First-principles data

Calculations on Fe2MgY6 (Immm, #71) with r2SCAN yield a number of 4d electrons per yttrium atom in filled states of 2.2, an Y 4d-band center vs. E_F (occupied states) of -1.19 eV, a number of 3d electrons per iron atom in filled states of 6.8 and a Fe 3d-band center vs. E_F (occupied states) of -2.30 eV.
Calculations on CsGeRbTe3 (C2/m, #12) with r2SCAN+rVV10 yield a Ge–Te nearest-neighbor distance of 2.53 Å, a Rb–Te nearest-neighbor distance of 3.58 Å and a Cs–Te nearest-neighbor distance of 3.79 Å.
With r2SCAN + spin-orbit coupling, we obtain for holes in AgS2SeSrY (Cmcm, #63) a maximum S²σ/τ at room temperature for abs(S) ≥ 100 μV/K of 9.3 ×10¹⁰ W/(m K² s).
Calculations on IrO4Sr (Cmc21, #36) with r2SCAN yield a largest sphere-integrated spin magnetisation of 0.91 μ_B and an altermagnetic stabilisation energy, min E_other − min E_AM of -25 meV per magnetic atom.
Calculations on CrPuO3 (Pnma) with r2SCAN+U yield a local magnetic moment on Pu of 4.42 μ_B.
With r2SCAN, we obtain for AlFeNiTa (F-43m, #216) a saturation magnetisation μ_0M_s of 0.44 T and a spin polarization at E_F of 84 %.
With r2SCAN, we obtain for a-ZrO2 with a Co3Ir overlayer (remark: a learned potential made the glass) an electrode work function (WF) after interface cleavage of 4.45 eV and a work of adhesion W_ad for rigid separation of 2.15 J m⁻².
Calculations on AlBiO3 (Pmc21, #26) (at 300 K) with r2SCAN yield a median phonon mean free path for heat conduction of 24 nm, a median speed of heat-carrying phonons of 2.8 km/s and a median heat-carrier lifetime of 8.3 ps.
Calculations on AuNNi3 (Pm-3m, #221) with OFR2 (remark: the magnetic order is undecided) yield a maximum local magnetic moment of 0.18 μ_B, a saturation magnetisation μ_0M_s of 0.13 T, a magnitude of the spin polarisation P at the Fermi energy of 28 % and a ferromagnetic stabilization energy relative to the lowest competing magnetic order of 3 meV per magnetic atom.
Calculations on BiLa2MgNi (P4/mmm, #123) with r2SCAN+rVV10 yield an interband ε_2 averaged over 800–2500 nm of 17.
Calculations on GeLi2Se2Te (Imm2, #44) (-1.5% biaxial strain in the (001) plane) with r2SCAN yield an average volume per atom of 26 A^3/atom.
With PBEsol, we obtain for CsCrAs2S7 (C2) (remark: not the ground state) an orientationally averaged effective hole mass (harmonic average) of 3.364 m_0 and a maximum spin magnetic moment on a single atom of 2.603 μ_B.
Calculations on n-type conduction in K6MgO4 (P63mc, #186) with r2SCAN + spin-orbit coupling yield a (S²σ/τ)_max at room temperature of 3.0 ×10¹⁰ W/(m K² s), a (S²σ/τ)_max at T = 600 K of 7.7 ×10¹⁰ W/(m K² s) and a (S²σ/τ)_max at T = 900 K of 12 ×10¹⁰ W/(m K² s).
Calculations on C15H19ClN2OS (P-1, #2) with r2SCAN+rVV10 shifted to the HSE06 gap yield a photon energy hν at the 1 per micron onset of direct absorption of 3.72 eV, a calculated excess of the optical onset over the energy gap of 0.13 eV, a photon energy hν at the 10 per micron onset of direct absorption of 4.02 eV, a direct contribution to the absorption coefficient at 589 nm of 0.00 per μm and a photovoltaic efficiency limit of a 0.5 μm film from direct optical transitions of 0.5 %.
Calculations on Li2O (P42/mnm) (at 300 K) with r2SCAN yield a cubic-to-harmonic force ratio in percent at classical thermal displacements of 20, a 4ph percentage of the scattering rate of heat-carrying modes of 6 and a tunnelling contribution as a percentage of thermal conductivity of 3.
With r2SCAN+rVV10, we obtain for C32H30Si2 (P-1, #2) an elastic stiffness C45 of 1.1 GPa, an elastic stiffness C46 of 1.6 GPa and an elastic stiffness C56 of -0.2 GPa.